Mn2TiCrTa2 (C2/m, no. 12) | PBEsol+SOC (remark: another spin order may be lower) | magnetic moment: 1.37 μB per formula unit
SrCaNi3 (P3m1) | r2SCAN+rVV10 | magnetic moment: 0.59 μB/formula unit
Zn2O (P63mc, no. 186) | r2SCAN meta-GGA | total magnetic moment: 0.00 μB per formula unit
IrYSi (Pnma, no. 62) | r2SCAN meta-GGA | net magnetic moment: 0.00 μB/formula unit
Ga2PdZnTe5 (P21/m, no. 11) | r2SCAN+rVV10 | M_tot per f.u.: 0.00 Bohr magnetons
SrLi11 (I41/amd, no. 141) | r2SCAN meta-GGA | magnetic moment per formula unit: 0.00 μB
BaVF6 (R-3) | HSE06 hybrid DFT (remark: another spin order may be lower) | magnetic moment per formula unit: 1.00 μB
PbCa3Te4 (Cmmm, no. 65) | r2SCAN+rVV10 | total magnetic moment per formula unit: 0.00 μB
SmNaTl2Cl6 (Fm-3m, no. 225) | SCAN+rVV10 (remark: another spin order may be lower) | M_tot: 5.0 μB per formula unit
IrHfGe (P-62m, no. 189) | DFT (PBEsol) | magnetic moment: 0.00 μB/formula unit
AlLaTeO6 (P-31c, no. 163) | r2SCAN meta-GGA | net magnetic moment: 0.00 μB/formula unit
Ta2Pb2O7 (Cmc21, no. 36) | r2SCAN meta-GGA | total spin moment: 0.00 μB/formula unit
IrFe3 (P-6m2, no. 187) | r2SCAN meta-GGA | net magnetic moment: 0.00 μB per formula unit
VNbO4 (Pmc21, no. 26) | HSE06 hybrid DFT (remark: another spin order may be lower) | M_tot per f.u.: 2.00 Bohr magnetons
AuEuGe (P-6m2, no. 187) | r2SCAN meta-GGA | M_tot per f.u.: 0.00 Bohr magnetons
VSc2O5 (Cmc21, no. 36) | r2SCAN+rVV10 (remark: the magnetic order is undecided) | net magnetic moment: 1.00 μB per formula unit
Tl5Si2 (Cmmm, no. 65) | r2SCAN meta-GGA | net moment per formula unit: 0.00 μB
Zn2HgZr2 (P4/mbm, no. 127) | r2SCAN meta-GGA | total magnetic moment per formula unit: 0.00 μB
CoFe3Ta4Si4 (Pm, no. 6) | r2SCAN+rVV10 | total magnetic moment: 2.00 μB per formula unit
Ta2Hf6BaSb4S24 (P-31m, no. 162) | r2SCAN meta-GGA | total magnetic moment per formula unit: 0.00 μB
CuNiV4O12 (P-1) | r2SCAN+U | M_tot per f.u.: 0.00 Bohr magnetons
Y4OSe3 (I4/mmm, no. 139) | r2SCAN meta-GGA | magnetic moment per formula unit: 0.00 μB
InSBr (R3m, no. 160) | HSE06+D3 | total spin moment: 0.00 μB per formula unit
Ga12PdLa2 (P4/nbm, no. 125) | r2SCAN meta-GGA | magnetic moment per formula unit: 0.00 μB